r²SCAN+rVV10 predicts that a-Ta0.86Nb0.14O2.5 (remark: a learned potential made the glass) has an ε∞ of 4.46 and a relative permittivity εr (static) of 23.1.